Calculated properties

* Hg-1223 (Ba2Ca2Cu3HgO8): r2SCAN valence-band hole effective mass within the ab plane 0.32 m₀